DFT-r2SCAN gives LaCoAl5 (P4/mmm) an energy above hull (E_hull) of 120 meV/atom, an E_coh per atom of 4.15 eV atom⁻¹, a total density of states (TDOS) at EF of 0.26 per eV per atom, a bare Sommerfeld coefficient of 4.34 mJ/(mol K²) and a ρ of 4.28 g/cm³.
DFT-r2SCAN gives orthorhombic InY3O6 (Cmc2_1, #36) a heat capacity at 50 K and constant volume of 30 J/(mol K), a heat capacity at 100 K and constant volume of 84 J/(mol K), a heat capacity at 200 K and constant volume of 163 J/(mol K), a heat capacity at 298 K and constant volume of 201 J/(mol K), a heat capacity at 600 K and constant volume of 235 J/(mol K) and a heat capacity at 1000 K and constant volume of 244 J/(mol K).
r2SCAN, harmonic, at constant volume gives monoclinic TaLaN3 (P2_1/c, #14) a molar heat capacity at constant volume at 298 K (harmonic, r²SCAN) of 96.0 J/(mol K).
PBEsol+DMFT gives cubic Al4Co8WNb3 (Pm-3m, #221) an electronic specific heat coefficient of 106.77 mJ/(mol K²).